Simulation summary

Task: estimate the r2SCAN+rVV10 result for Rb2SiS3 (space group C2/m).
Answer: Rb root mean square displacement (1D RMSD) at 0 K 0.056 Å, Si root mean square displacement (1D RMSD) at 0 K 0.052 Å and S root mean square displacement (1D RMSD) at 0 K 0.062 Å

Q: What does r2SCAN give for Hf$_{2}$Al (space group No. 140)?
A: The Hf root mean square displacement (1D RMSD) at 0 K is 0.032 Å and the Al root mean square displacement (1D RMSD) at 0 K is 0.048 Å.

Q: What does r2SCAN+rVV10 give for YAlC (space group No. 63)?
A: The Y root mean square displacement (1D RMSD) at 0 K is 0.035 Å, the Al root mean square displacement (1D RMSD) at 0 K is 0.049 Å and the C root mean square displacement (1D RMSD) at 0 K is 0.056 Å.

Q: What does r2SCAN+rVV10 give for yttrium(III) bromide (YBr$_{3}$) (space group No. 148)?
A: The Y root mean square displacement (1D RMSD) at 0 K is 0.047 Å and the Br root mean square displacement (1D RMSD) at 0 K is 0.055 Å.

Q: What does r2SCAN+rVV10 give for YMgScSe$_{4}$ (space group No. 74)?
A: The Y root mean square displacement (1D RMSD) at 0 K is 0.042 Å, the Mg root mean square displacement (1D RMSD) at 0 K is 0.060 Å, the Sc root mean square displacement (1D RMSD) at 0 K is 0.049 Å and the Se root mean square displacement (1D RMSD) at 0 K is 0.044 Å.

Q: What does r2SCAN give for Cu$_{6}$GeNbS$_{8}$ (space group No. 186)?
A: The Cu root mean square displacement (1D RMSD) at 0 K is 0.051 Å, the Ge root mean square displacement (1D RMSD) at 0 K is 0.041 Å, the Nb root mean square displacement (1D RMSD) at 0 K is 0.036 Å and the S root mean square displacement (1D RMSD) at 0 K is 0.050 Å.

Q: What does r2SCAN give for RhSbS3 (space group Pnma)?
A: The Rh root mean square displacement (1D RMSD) at 0 K is 0.033 Å, the Sb root mean square displacement (1D RMSD) at 0 K is 0.041 Å and the S root mean square displacement (1D RMSD) at 0 K is 0.048 Å.

Q: What does r2SCAN+rVV10 give for Rb6AlSb3 (space group P21/m)?
A: The Rb root mean square displacement (1D RMSD) at 0 K is 0.059 Å, the Al root mean square displacement (1D RMSD) at 0 K is 0.058 Å and the Sb root mean square displacement (1D RMSD) at 0 K is 0.048 Å.

Task: estimate the r2SCAN result for SrMgNiH$_{4}$ (space group No. 198).
Answer: Sr root mean square displacement (1D RMSD) at 0 K 0.046 Å, Mg root mean square displacement (1D RMSD) at 0 K 0.057 Å, Ni root mean square displacement (1D RMSD) at 0 K 0.045 Å and H root mean square displacement (1D RMSD) at 0 K 0.149 Å

Q: What does r2SCAN+rVV10 give for Ba$_{2}$SrIn$_{2}$As$_{4}$ (space group No. 12)?
A: The Ba root mean square displacement (1D RMSD) at 0 K is 0.043 Å, the Sr root mean square displacement (1D RMSD) at 0 K is 0.044 Å, the In root mean square displacement (1D RMSD) at 0 K is 0.041 Å and the As root mean square displacement (1D RMSD) at 0 K is 0.045 Å.

Task: estimate the r2SCAN result for Na$_{2}$Mg$_{2}$RuH$_{8}$ (space group No. 55).
Answer: Na root mean square displacement (1D RMSD) at 0 K 0.074 Å, Mg root mean square displacement (1D RMSD) at 0 K 0.058 Å, Ru root mean square displacement (1D RMSD) at 0 K 0.037 Å and H root mean square displacement (1D RMSD) at 0 K 0.149 Å

Task: estimate the r2SCAN result for ErMoO$_{4}$F (space group No. 14).
Answer: Er root mean square displacement (1D RMSD) at 0 K 0.031 Å, Mo root mean square displacement (1D RMSD) at 0 K 0.034 Å, O root mean square displacement (1D RMSD) at 0 K 0.061 Å and F root mean square displacement (1D RMSD) at 0 K 0.062 Å